the study of a defect (r2SCAN+rVV10, against HSE06's band edges) predicts that the H interstitial (Hᵢ) in SiCl₂ in Pnma, #62 has a H⁺ interstitial formation energy at the valence band edge of 0.94 eV and a defect formation energy at mid-gap under the most favorable growth conditions of 2.28 eV.
r2SCAN, against HSE06's band edges predicts that the H interstitial (Hᵢ) in Hg₄TeS₃ in Pmn2₁, #31 has a H⁺ interstitial formation energy at the valence band edge of 0.21 eV.